Calculated properties

CdZnTe$_{2}$(100) (P-4m2) [zincblende (110)]/CdSe(110) (F-43m) interface; HSE06 (remark: not checked against measurements); valence offset (film less substrate) 0.81 eV; conduction offset (film less substrate) 0.95 eV
2H-WS$_{2}$ (P6$_{3}$/mmc), W-on-S antisite defect (WS); r2SCAN+rVV10 with HSE06 band edges; unpaired electrons (charge +1) 1; unpaired electrons (charge -1) 3
Rb$_{2}$LiMnH$_{6}$ (P-3m1); r²SCAN; density 2.700 g/cm³; mean distance to the nearest neighbour 1.962 Å; lattice constant a 5.904 Å; lattice constant c 4.866 Å; mean distance from Rb to its 9 nearest neighbours 2.995 Å
AcScTeO$_{6}$ (P312); r²SCAN; field gradient Vzz (Sc) 2.53 ×10²¹ V/m²; field gradient's asymmetry (Sc) 0.00; quadrupole coupling size (Sc) 13.5 MHz; highest NQR line (Sc) 2.89 MHz; field gradient Vzz (Ac) -18.3 ×10²¹ V/m²; field gradient's asymmetry (Ac) 0.00
Li$_{6}$FeBr$_{8}$ (I4/mmm); r2SCAN+U shifted to the HSE06 gap; onset of direct absorption at 10 per μm 6.24 eV; direct absorption at 589 nm 0.00 per μm; efficiency of an ideal solar cell 0.5 μm thick by direct absorption 0.0 %
C11b MoSi$_{2}$, (110) surface plane, MoSi$_{2}$-terminated, with MoSi$_{2}$ beneath; r²SCAN; surface energy 2.30 J/m2
Ba$_{2}$ZrSnO$_{6}$ (Fm-3m), at 300 kelvin; r²SCAN; frequency below which heat is carried in 100 nm grains (50%) 146 cm-1; frequency below which heat is carried in 100 nm grains (90%) 310 cm-1
Cu2Al3 (P-3m1); PBEsol; phonon-limited resistivity at 300 K 7.3 μΩ cm
Au1 Pd6 Te1 (Fm-3m, no. 225); r²SCAN; states at the Fermi level 0.84 per eV per atom
NaY(BH4)4 (C2221); r²SCAN; energy above hull 14 meV/atom; cohesive energy 3.39 eV/atom; density 1.20 g/cm³
Ti$_{6}$AuGa (Pm-3), (110) surface plane, terminated by 2 Ti, with AuGa beneath; r²SCAN; work function 3.55 eV
Ba3AlHO4 (Pnma); r2SCAN+SOC; r2SCAN gap with the coupling 4.55 eV
RbHf$_{2}$ZrNbN$_{5}$ (R3m); r²SCAN; theoretical band gap 0.00 eV
Mg$_{8}$Pd$_{2}$Sn (C2/m); r²SCAN; colour CIELAB (L*) 90; colour CIELAB (a*) 0.00; colour CIELAB (b*) 0.00; colour CIELAB (C*) 0.00
TiTaN$_{2}$ (P6$_{3}$/mmc); r2SCAN+rVV10; ratio of the second-greatest to the greatest of the three principal plasma energies 0.76; share of sunlight that a flat surface absorbs 44 %; transmittance of daylight through a film 10 nm thick 25 %; plasmonic quality −ε1/ε2 at 633 nm 0.00; reflectance at 633 nm 52 %; contrast of the reflectance between polarisations at 633 nm 4 points
euclase (BeAlSiO$_{4}$(OH)); HSE06; bulk modulus 157 GPa; vs lab value: bulk modulus = 159 GPa (euclase, single crystal, isothermal, pressure derivative assumed 4, static compression)
Sr$_{2}$Zn$_{2}$SiN$_{4}$ (P2$_{1}$/c); r²SCAN; density 5.18 g/cm³; energy above competing phases 88 meV/atom; cohesive energy 4.14 eV/atom
Bi$_{5}$O$_{7}$Br (Cmce); r2SCAN+rVV10; mean electron effective mass 0.98 m_e
SrFe$_{2}$O$_{4}$ (P2$_{1}$/m), at 600 kelvin; r2SCAN+U; frequency below which heat is carried (50%) 66 cm-1; frequency below which heat is carried (90%) 216 cm-1
SO$_{3}$ (P2$_{1}$/c); SCAN; median energy of the optical transitions 11.47 eV
CaTeO$_{4}$ (P2/c); r²SCAN; elastic constant (C44) 55.7 GPa; elastic constant (C55) 66.2 GPa; elastic constant (C66) 58.2 GPa; elastic constant (C15) 6.8 GPa; elastic constant (C25) -27.6 GPa; elastic constant (C35) 33.9 GPa
LiUVO$_{6}$ (P-1); r2SCAN shifted to the HSE06 gap; onset of direct absorption at 1 per μm 4.46 eV; theoretical onset above band gap 0.33 eV; onset of direct absorption at 10 per μm 4.67 eV; direct absorption at 589 nm 0.00 per μm; efficiency of an ideal solar cell 0.5 μm thick by direct absorption 0.0 %
GdP$_{5}$ (P2$_{1}$/m); r²SCAN; largest atomic moment 7.04 μB; magnetisation 0.00 T; lead of parallel spins over the best other order -2 meV per magnetic atom
beta-B$_{2}$O$_{3}$, CB electrons; HSE06+SOC; highest power factor over relaxation time (with a coefficient of at least 100 microvolt per K, 300 K) 3.6 ×10¹⁰ W/(m K² s)
Ba5Ta4O15 (P-3m1), temperature: 300, mass of: Ta, mass: 92.9; Boltzmann equation in r2SCAN, with Ta's mass set to 92.9; share of the lattice thermal conductivity that is tunnelling between modes at 300 K by the Boltzmann equation in r2SCAN, with one element's mass changed 14.76 %; share of the heat-carrying phonons' scattering that is by four-phonon collisions at 300 K by the Boltzmann equation in r2SCAN, with one element's mass changed 8.0 %; free path beyond which half of the heat is carried at 300 K by the Boltzmann equation in r2SCAN, with one element's mass changed 27.8 nm; lattice thermal conductivity along a at 300 K by the Boltzmann equation in r2SCAN, with one element's mass changed 3.41 W/(m K); lattice thermal conductivity along b at 300 K by the Boltzmann equation in r2SCAN, with one element's mass changed 3.41 W/(m K); lattice thermal conductivity along c at 300 K by the Boltzmann equation in r2SCAN, with one element's mass changed 2.32 W/(m K)
La$_{2}$MgGa$_{7}$ (P-4m2); r²SCAN; shear modulus 28.3 GPa; Young's modulus 74.8 GPa; Poisson ratio 0.32; density 6.31 g/cm³; hydrostatic bulk modulus 69.6 GPa; universal anisotropy index 0.78
KNa$_{5}$Te$_{3}$ (Cmcm); r2SCAN+rVV10; volume 32.6 Å³/atom
Be$_{2}$C(111) (Fm-3m) contacted by ZrMo$_{2}$(111) (Fd-3m); r2SCAN+rVV10 with HSE06 band edges (remark: this method failed a lab check: a barrier's change between two metals on one substrate); electron barrier 0.753 eV; hole barrier 1.16 eV
ScRh$_{3}$Zn$_{2}$ (P-3m1); r²SCAN; bulk modulus 176 GPa
Y$_{10}$IrAl$_{3}$ (P6$_{3}$/mmc), (10-11) surface plane, Y-terminated, with 2 Al beneath; r²SCAN; work function 3.26 eV
F-43m AgI(110) on R-3m KPrO2(0001); r2SCAN+rVV10 with HSE06 band edges (remark: 4f levels left out); valence offset (film less substrate) -1.34 eV; conduction offset (film less substrate) -4.09 eV
Y$_{2}$GaBi (Cmcm); r2SCAN+rVV10; field gradient Vzz (Ga) -5.19 ×10²¹ V/m²; field gradient's asymmetry (Ga) 0.70; quadrupole coupling size (Ga) 21.5 MHz; highest NQR line (Ga) 11.6 MHz; field gradient Vzz (Bi) -2.31 ×10²¹ V/m²; field gradient's asymmetry (Bi) 0.54